DFT results

According to DFT-r2SCAN, Pb substituting for Sn in PdAu6Sn (space group P-6m2) (1 in 6) has a unit cell dimension a of 5.838 Å, a length of lattice vector c of 4.845 Å, a mean dopant–neighbour distance over the 12 closest atoms of 2.985 Å and a ΔV/V (per-atom volumes) of 0.581 %.
At the r2SCAN shifted to the HSE06 gap level, Si(CN2)2 (silicon dicarbodiimide) (space group Pn-3m) shows a n_∞ of 1.61, a high-frequency relative permittivity of 2.58, a n(589 nm) of 1.64, an Abbe number of 24, a direct absorption onset at α = 1 μm⁻¹ of 5.62 eV and a computed absorption onset energy minus bandgap of 0.06 eV.
According to r2SCAN+rVV10, yttrium scandate (110) on top of Sb2TeSe2 (0001) has a work of separation (WoS) of 0.353 J m⁻² and a minimum interfacial distance of 3.11 Å.
At the r2SCAN+U+rVV10 level, TlMoBr5 (space group P-1) shows an average electron effective mass of 0.89 m0.
At the DFT-r2SCAN level, Mg3ZnO4 (space group R-3m) shows an electron effective mass m_n* (density of states) of 0.37 m0, an effective density of states for electrons at room temperature of 5.7e+18 cm⁻³, an energy separation to the next conduction band of 2.44 eV, an effective hole mass of 3.1 m0, a DOS effective mass m*_DOS (holes) of 5.5 m0 and a 300 K effective density of valence-band states N_V of 3.3e+20 cm⁻³.
At the DFT-r2SCAN level, CaMg2Cu (space group Cmcm) shows a worst-axis ρ_0λ of 21.0 ×10⁻¹⁶ Ω m².
At the r2SCAN+rVV10 level, Ta2NiO4Se2 (space group Pm) shows a largest local moment of 0.98 μ_B, a magnetic polarization J of 0.01 T and an abs((N_↑ − N_↓)/(N_↑ + N_↓)) at E_F of 14 %.
According to DFT-r2SCAN, Fr4RhO5 (space group I4) has a computed energy gap of 1.14 eV.
At the DFT-HSE06 level, BaSr2VF8 (space group P2/m) shows a maximum absolute site-projected moment within V spheres of 2.32 μ_B.
At the DFT-r2SCAN level, YTaRu2 (space group P4/mmm) shows an unscreened Drude plasma energy of 3.53 eV, a smallest principal Drude plasma energy ħω_p of 3.43 eV, a lowest-energy plasmon of 12.40 eV, a solar absorptance of an opaque sample of 45 %, a daylight transmittance of a 10 nm film of 18 % and a width of the energy range where the principal components of Re ε differ in sign of 0.00 eV.
At the DFT-r2SCAN level, Nb6Co16Si7 (space group Fm-3m) shows a √⟨u²⟩ per Cartesian component for Nb at 0 K of 0.035 Å, a √⟨u²⟩ per Cartesian component for Co at 0 K of 0.037 Å and a √⟨u²⟩ per Cartesian component for Si at 0 K of 0.044 Å.
At the DFT-r2SCAN level, Ni3InSnSe2 (space group R-3m) shows a net magnetization of 0.00 μ_B/atom.
According to r2SCAN+U, Rb2NaNpF6 (space group C2/m) has an atomic volume of 18.5 Å3/atom.
At the DFT-r2SCAN level, ordered In0.25Ga0.75Sb (space group P-43m) shows a formation energy from the elements of -0.22 eV/atom.
At the DFT-HSE06 level, Ni2B (dinickel boride) (space group I4/mcm) (+2.4% uniaxial strain along [001]) shows a minimum optical phonon frequency ω_min at the Γ point (imaginary modes negative) of 104.7 cm⁻¹.
According to r2SCAN+rVV10 with HSE06 band edges, the CsS (101)/silicon (100) interface, lattice match 2 has a valence-band offset (film minus the substrate) of -1.18 eV and a conduction-band offset (film minus the substrate) of 0.406 eV.
According to DFT-r2SCAN, La2Pd11Ga3Th4O10 (space group Cmce) has a crystallographic density D_x of 9.65 g/cm^3, an E_hull (compound itself excluded from the hull) of 55 meV per atom, a cohesive energy of 6.10 eV/atom and a N(E_F) of 0.33 per eV per atom.
According to r2SCAN+rVV10, RbGeSbS4 (space group P21/c) has a formation energy from the elements of -0.71 eV/atom.
At the DFT-PBEsol level, Cu2Ag (space group P63/mmc) shows a density of electronic states g(E) within roughly 0.2 eV on either side of the Fermi level of 0.259 states/eV per atom.
According to r2SCAN+rVV10, Tl2CePuSe4 (space group P2/m) has an energy above the convex hull of 0.0 meV per atom, a cohesive energy of 4.43 eV/atom and a crystallographic density D_x of 7.56 g/cm^3.
At the MACE-MPA-0 (machine-learned potential) level, ordered Sc0.75In0.25N (space group C2/c) (-1.5% biaxial strain in the (001) plane) shows an atomic volume of 11.5 Å3/atom.
At the vdW-DF2 level, CsZnP (space group P-6m2) (-1.6% uniaxial strain along [1-100]) shows an atomic volume of 30.3 Å3/atom.
At the DFT-r2SCAN level, a (3 1 1) slab of CaY2O4 (space group Fd-3m) (terminated by a half-occupied layer of Y, with 3 O beneath, from the bulk band edges) shows a surface electron affinity (EA) of 0.32 eV.
According to r2SCAN+rVV10, Ti2AlC (0001) on top of aluminum nitride (10-10), lattice match 4 (remark: this method failed a lab check: work of separation) has a work of separation (WoS) of 3.02 J m⁻².